Computed values

formula  symmetry  method  remark  energy of mixing from FeCoPt6 and FeCoNi6 in the Fm-3m structure [meV/atom]
FeCoNi2Pt4  I4/mmm  PBEsol  doubtful: the cell and its end members may not have kept one structure  -42.76